DFT results

We ran DFT-r2SCAN on cubic Ni2RhIn (space group F-43m) and found that its max. atomic moment is 0.92 Bohr magnetons, its saturation magnetization is 0.24 T, its absolute spin polarisation at the Fermi level is 70 % and its E(lowest non-FM order) − E(FM) is 28 meV per magnetic atom.
When orthorhombic Sr2Cu3O5 (space group Cmmm) is calculated with r2SCAN+rVV10, the max. atomic moment is 0.50 Bohr magnetons and the saturation magnetization is 0.00 T.
We ran revTPSS on tetragonal Mn6GaGe (space group P4/mmm) and found that its max. atomic moment is 2.84 Bohr magnetons, its saturation magnetization is 0.32 T, its absolute spin polarisation at the Fermi level is 64 % and its E(lowest non-FM order) − E(FM) is -86 meV per magnetic atom.
We ran DFT-r2SCAN on monoclinic Mg2IrO4 (space group P2/m) (remark: the magnetic order is undecided) and found that its max. atomic moment is 0.33 Bohr magnetons, its saturation magnetization is 0.03 T, its absolute spin polarisation at the Fermi level is 4 % and its E(lowest non-FM order) − E(FM) is 3 meV per magnetic atom.
When Nb2Cr4C3 (space group P4/mmm) is calculated with DFT-r2SCAN, the max. atomic moment is 2.73 Bohr magnetons, the saturation magnetization is 0.15 T and the absolute spin polarisation at the Fermi level is 4 %.
We ran DFT-r2SCAN on monoclinic ZrCoPd2 (space group Pm) (remark: the magnetic order is undecided) and found that its max. atomic moment is 1.94 Bohr magnetons, its saturation magnetization is 0.25 T, its absolute spin polarisation at the Fermi level is 27 % and its E(lowest non-FM order) − E(FM) is 0.0 meV per magnetic atom.
Experimentally, Co2MnSn (Fm-3m) has an ordered moment of 3.6 μB (L2_1, for Mn). Experimentally, Co2MnSn (Fm-3m) has a saturation magnetisation of 0.993 T (298 K, effective magnetisation, includes small anisotropy contribution; 100 nm film, ferromagnetic resonance). We ran DFT-r2SCAN on Co2MnSn (space group Fm-3m) and found that its max. atomic moment is 3.40 Bohr magnetons, its saturation magnetization is 1.15 T, its absolute spin polarisation at the Fermi level is 29 % and its E(lowest non-FM order) − E(FM) is 103 meV per magnetic atom.
We ran DFT-r2SCAN on tetragonal TiNb3Fe4Al16 (space group P4/mmm) (remark: the magnetic order is undecided) and found that its max. atomic moment is 2.44 Bohr magnetons, its saturation magnetization is 0.28 T, its absolute spin polarisation at the Fermi level is 42 % and its E(lowest non-FM order) − E(FM) is -1 meV per magnetic atom.